DFT results

Sc vacancy in ScAl3C3 (P63/mmc) (in the growth that favours it most) was studied in r²SCAN with HSE06 band edges, where its energy of formation for net charge 0 with the electron chemical potential at the VBM equals 4.03 eV, its energy of formation for net charge -1 with the electron chemical potential at the VBM equals 4.03 eV, its energy of formation for net charge -2 with the electron chemical potential at the VBM equals 4.04 eV and its energy of formation for net charge -3 with the electron chemical potential at the VBM equals 4.05 eV.
Within r²SCAN, Gd2O2Se (P-3m1) is found to have an rms vibrational amplitude of gadolinium in the c direction at 298 K of 0.066 Å, a square root of the mean-square displacement (MSD) of Gd along an axis normal to c at 298 K of 0.064 Å, an rms vibrational amplitude of oxygen in the c direction at 298 K of 0.075 Å, a square root of the mean-square displacement (MSD) of O along an axis normal to c at 298 K of 0.077 Å, an rms vibrational amplitude of selenium in the c direction at 298 K of 0.069 Å and a square root of the mean-square displacement (MSD) of Se along an axis normal to c at 298 K of 0.076 Å.
AgTi4 (I4/mmm) was studied in PET-OMat-S (machine-learned potential) (remark: without LO-TO splitting), where its top zone-centre optical mode equals 253 cm^-1.
Within HSE06, Ce3PuO8 (R-3m) is found to have a theoretical minimum direct energy gap of 2.66 eV.
P63/mmc Ta2AlC(0001) on F-43m GaSb(110) was studied in r²SCAN+rVV10, where its shortest film–substrate distance equals 2.60 Å and its interface dipole (ID) equals 0.987 eV.
the Zr4CoP (101) surface (P4/mcc) (outermost layer 2 Zr, subsurface CoP) was studied in r²SCAN, where its outward shift δz of outer Zr atoms with respect to mid-slab equals -0.15 Å.
Within r²SCAN+rVV10, Ra4CaS5 (R-3m) is found to have a nearest-neighbour Ca–S distance of 3.00 Å and a nearest-neighbour Ra–S distance of 3.26 Å.
Within r²SCAN, Ca2Cu3Ga5 (Ibam) is found to have an unscreened plasma energy of the conduction electrons of 5.32 eV, a minimum Drude plasma frequency over polarization directions of 5.20 eV, a lowest-energy plasmon of 13.28 eV, a negative of the ratio of the real to the imaginary part of the permittivity at 633 nm of 0.54, an α_s (opaque sample) of 30 % and a visible light transmission (VLT) through a 10 nm film of 29 %.
Within r²SCAN+U+rVV10, MnSnGe2Br8 (P-1) is found to have an energy offset ΔE to the next same-spin valence band of 0.32 eV.
V4WFe5 (P4/mmm) was studied in r²SCAN, where its E_f equals 0.01 eV/atom.
Within r²SCAN, Sc4GaSiC2 (P-6m2) is found to have a Sc 3d projected DOS at the Fermi level (states/eV per Sc atom) of 0.23, a Ga 4s projected DOS at the Fermi level (states/eV per Ga atom) of 0.053, a Ga 4p projected DOS at the Fermi level (states/eV per Ga atom) of 0.75, a Si 3p projected DOS at the Fermi level (states/eV per Si atom) of 0.30 and a C 2p projected DOS at the Fermi level (states/eV per C atom) of 0.032.
Within r²SCAN+rVV10, the Zr5TaSi4 (110) surface (P4/m) is found to have an E_surf of 2.54 J/m².
Hf3RhO (Cmcm) was studied in r²SCAN, where its CIELAB lightness equals 76, its CIE a* equals 1, its CIE 1976 b* coordinate equals 3 and its CIELAB chroma C* equals 3.
Within r²SCAN+rVV10, NbSeI (R3m) is found to have an E_hull of 0.0 meV per atom, a crystal binding energy relative to isolated atoms of 4.56 eV/atom, a mass per unit volume of 6.24 g/cm³ and a formation energy with SOC of -0.904 eV/atom.
Y3Ge4 (001) on top of SrIn2P2 (0001) was studied in r²SCAN+rVV10 (remark: this method failed a lab check: work of separation), where its work of separation W_sep equals 1.59 J/m².
Within r²SCAN+rVV10, Mo2VReS8 (Imm2) (-2.4% equibiaxial strain in (010)) is found to have a hole effective mass m_h* harmonically averaged over directions of 1.002 mₑ.
CdZnAsI (R3m) was studied in r²SCAN+rVV10, where its electric field gradient (EFG) V_zz at arsenic nuclei equals 13.5 ×10²¹ V/m², its (V_xx − V_yy)/V_zz at the As site equals 0.00, its magnitude of C_Q(As) equals 102 MHz, its highest-frequency As NQR line equals 50.8 MHz, its electric field gradient (EFG) V_zz at iodine nuclei equals -0.39 ×10²¹ V/m² and its (V_xx − V_yy)/V_zz at the I site equals 0.02.
Within GGA-PBEsol, MgHfGa2 (P4/mmm) (remark: without LO-TO splitting) is found to have a top zone-centre optical mode of 299 cm^-1.
VRh2Ga (I4/mmm) was studied in MACE-MPA-0 (machine-learned potential), where its bulk modulus K equals 198 GPa.
BeSiSb2 (Pmma) was studied in r²SCAN, where its net magnetic moment μ equals 0.00 μB per atom.
Ta2TiW3 (Cmmm) was studied in MACE-MPA-0 (machine-learned potential), where its lowest zone-centre optic mode frequency (negative when imaginary) equals 51.85 cm^-1.
Within r²SCAN, HoRh4B4 (P42/nmc) is found to have a reflectance trough wavelength of 500 nm and a reflectivity at the dip of 48 %.
LaLu5WO12 (P1) was studied in r²SCAN, where its lowest zone-centre optic mode frequency (negative when imaginary) equals 73.46 cm^-1, its average high-frequency dielectric constant equals 4.381 and its long-wavelength refractive index n_∞ averaged over polarisation directions equals 2.093.
VCu2Zn (I4/mmm) was studied in r²SCAN, where its maximum local magnetic moment equals 1.56 μB and its min(E_non-FM) − E_FM equals -138 meV per magnetic atom.